At the DFT (r2SCAN) level, calcium magnesium oxide (Ca3MgO4) (Cmmm, no. 65) shows a mean Bader basin volume (Ca) of 11.2 Å³, a mean Bader basin volume (Mg) of 5.3 Å³ and a mean Bader basin volume (O) of 15.7 Å³.

At the DFT (r2SCAN) level, the Pt-Cu-Au compound PtCu2Au (Cmmm, no. 65) shows a mean Bader basin volume (Pt) of 17.7 Å³, a mean Bader basin volume (Cu) of 10.4 Å³ and a mean Bader basin volume (Au) of 17.1 Å³.

At the DFT (r2SCAN) level, the Ca-Mg-Pt-Ga compound CaMgPt2Ga4 (Amm2, no. 38) shows a mean Bader basin volume (Ca) of 12.6 Å³, a mean Bader basin volume (Mg) of 6.7 Å³, a mean Bader basin volume (Pt) of 26.5 Å³ and a mean Bader basin volume (Ga) of 17.7 Å³.

According to DFT (r2SCAN), Zr5Co2Ni (I4/mcm) has a mean Bader basin volume (Zr) of 16.5 Å³, a mean Bader basin volume (Co) of 19.0 Å³ and a mean Bader basin volume (Ni) of 23.4 Å³.

At the r²SCAN+rVV10 level, SnY6Ge2Se3 (C2/m, no. 12) shows a mean Bader basin volume (Y) of 16.3 Å³, a mean Bader basin volume (Sn) of 39.0 Å³, a mean Bader basin volume (Ge) of 34.8 Å³ and a mean Bader basin volume (Se) of 33.4 Å³.

At the DFT (r2SCAN) level, scandium zirconium oxide (Sc3ZrO) (Cm, no. 8) shows a mean Bader basin volume (Sc) of 15.2 Å³, a mean Bader basin volume (Zr) of 38.7 Å³ and a mean Bader basin volume (O) of 11.8 Å³.

According to DFT (r2SCAN), Ba5GeSi2 (I4/mcm) has a mean Bader basin volume (Ba) of 33.7 Å³, a mean Bader basin volume (Ge) of 55.6 Å³ and a mean Bader basin volume (Si) of 38.8 Å³.

According to DFT (r2SCAN), Sr2Mg2Zn15 (R-3m) has a mean Bader basin volume (Sr) of 18.6 Å³, a mean Bader basin volume (Mg) of 6.6 Å³ and a mean Bader basin volume (Zn) of 18.3 Å³.

According to DFT (r2SCAN), the Ca-Ag-Al compound CaAg3Al5 (Cmcm, no. 63) has a mean Bader basin volume (Ca) of 15.9 Å³, a mean Bader basin volume (Ag) of 30.8 Å³ and a mean Bader basin volume (Al) of 13.5 Å³.

According to r²SCAN+rVV10, C4H5N3O4S (P21/c, no. 14) has a mean Bader basin volume (C) of 6.2 Å³, a mean Bader basin volume (H) of 2.6 Å³, a mean Bader basin volume (O) of 16.2 Å³, a mean Bader basin volume (N) of 14.3 Å³ and a mean Bader basin volume (S) of 21.8 Å³.

According to DFT (r2SCAN), Ag3O (P-31m) has a mean Bader basin volume (Ag) of 16.8 Å³ and a mean Bader basin volume (O) of 10.6 Å³.

At the r²SCAN+rVV10 level, La4SiAs2S (P2/m) shows a mean Bader basin volume (La) of 23.2 Å³, a mean Bader basin volume (Si) of 35.7 Å³, a mean Bader basin volume (As) of 35.0 Å³ and a mean Bader basin volume (S) of 30.9 Å³.

According to DFT (r2SCAN), Sc5In2Si2 (Cmce) has a mean Bader basin volume (Sc) of 12.7 Å³, a mean Bader basin volume (In) of 36.1 Å³ and a mean Bader basin volume (Si) of 28.1 Å³.

According to r²SCAN+rVV10, CdBi2 (Pnnm) has a mean Bader basin volume (Cd) of 22.7 Å³ and a mean Bader basin volume (Bi) of 34.4 Å³.

At the DFT (r2SCAN) level, cobalt indium germanide (Co4InGe6) (I-42m, no. 121) shows a mean Bader basin volume (Co) of 12.3 Å³, a mean Bader basin volume (In) of 17.1 Å³ and a mean Bader basin volume (Ge) of 16.3 Å³.

According to DFT (r2SCAN), the Ti-Cu-Zn-Ga compound TiCu4ZnGa2 (P4/mmm, no. 123) has a mean Bader basin volume (Ti) of 10.3 Å³, a mean Bader basin volume (Cu) of 13.4 Å³, a mean Bader basin volume (Zn) of 11.9 Å³ and a mean Bader basin volume (Ga) of 14.5 Å³.

At the DFT (r2SCAN) level, titanium indium nitride (Ti2InN) (R-3m, no. 166) shows a mean Bader basin volume (Ti) of 10.4 Å³, a mean Bader basin volume (In) of 24.7 Å³ and a mean Bader basin volume (N) of 11.9 Å³.

At the r²SCAN+rVV10 level, scandium indium chloride (ScInCl4) (Pbcn, no. 60) shows a mean Bader basin volume (Sc) of 9.7 Å³, a mean Bader basin volume (In) of 32.1 Å³ and a mean Bader basin volume (Cl) of 32.7 Å³.

At the r²SCAN+rVV10 level, C11H9ClN4OS2 (P-1) shows a mean Bader basin volume (C) of 9.6 Å³, a mean Bader basin volume (H) of 5.6 Å³, a mean Bader basin volume (O) of 16.9 Å³, a mean Bader basin volume (N) of 14.0 Å³, a mean Bader basin volume (S) of 26.0 Å³ and a mean Bader basin volume (Cl) of 31.2 Å³.

At the DFT (r2SCAN) level, LaAg2In (P63/mmc) shows a mean Bader basin volume (La) of 23.1 Å³, a mean Bader basin volume (Ag) of 23.4 Å³ and a mean Bader basin volume (In) of 26.4 Å³.

At the DFT (r2SCAN) level, Ra2AlCmO5 (P21/m, no. 11) shows a mean Bader basin volume (Ra) of 27.4 Å³, a mean Bader basin volume (Al) of 3.6 Å³, a mean Bader basin volume (Cm) of 16.9 Å³ and a mean Bader basin volume (O) of 16.2 Å³.

At the DFT (r2SCAN) level, ordered SrPt3Ge0.5Si0.5 (C2/m, no. 12) shows a mean Bader basin volume (Sr) of 18.5 Å³, a mean Bader basin volume (Pt) of 23.9 Å³, a mean Bader basin volume (Ge) of 14.9 Å³ and a mean Bader basin volume (Si) of 10.0 Å³.

According to DFT (r2SCAN), the Zr-Co-Ir-Ga compound ZrCoIrGa (F-43m, no. 216) has a mean Bader basin volume (Zr) of 12.1 Å³, a mean Bader basin volume (Co) of 13.3 Å³, a mean Bader basin volume (Ir) of 21.9 Å³ and a mean Bader basin volume (Ga) of 13.0 Å³.

At the DFT (r2SCAN) level, LaRhPtP (P4/nmm) shows a mean Bader basin volume (La) of 19.4 Å³, a mean Bader basin volume (Rh) of 16.2 Å³, a mean Bader basin volume (Pt) of 26.1 Å³ and a mean Bader basin volume (P) of 15.1 Å³.

According to r²SCAN+U, rubidium sodium molybdenum fluoride (RbNaMoF6) (P-31c, no. 163) has a mean Bader basin volume (Rb) of 27.3 Å³, a mean Bader basin volume (Na) of 8.4 Å³, a mean Bader basin volume (Mo) of 10.5 Å³ and a mean Bader basin volume (F) of 17.5 Å³.

At the DFT (r2SCAN) level, the Y-Ag-Sn compound YAg2Sn (Pmmn, no. 59) shows a mean Bader basin volume (Y) of 16.8 Å³, a mean Bader basin volume (Ag) of 22.4 Å³ and a mean Bader basin volume (Sn) of 26.9 Å³.

At the r²SCAN+rVV10 level, CdS6I2 (C2/m, no. 12) shows a mean Bader basin volume (Cd) of 18.0 Å³, a mean Bader basin volume (S) of 23.9 Å³ and a mean Bader basin volume (I) of 44.3 Å³.

According to DFT (r2SCAN), lanthanum titanium tantalum oxide (La3Ti2TaO11) (Pmc21, no. 26) has a mean Bader basin volume (La) of 18.0 Å³, a mean Bader basin volume (Ti) of 6.9 Å³, a mean Bader basin volume (Ta) of 9.0 Å³ and a mean Bader basin volume (O) of 13.2 Å³.

According to DFT (r2SCAN), the Ba-Au-Sn compound Ba2Au3Sn6 (P-62m, no. 189) has a mean Bader basin volume (Ba) of 27.8 Å³, a mean Bader basin volume (Au) of 29.1 Å³ and a mean Bader basin volume (Sn) of 27.6 Å³.

According to r²SCAN+rVV10, europium silver telluride (Eu2AgTe4) (P-4m2, no. 115) has a mean Bader basin volume (Ag) of 22.4 Å³, a mean Bader basin volume (Eu) of 20.7 Å³ and a mean Bader basin volume (Te) of 36.0 Å³.

According to DFT (r2SCAN), PaRu3 (Pm-3m) has a mean Bader basin volume (Pa) of 16.8 Å³ and a mean Bader basin volume (Ru) of 16.0 Å³.

At the DFT (r2SCAN) level, SrLa (P4/nmm) shows a mean Bader basin volume (Sr) of 40.1 Å³ and a mean Bader basin volume (La) of 53.2 Å³.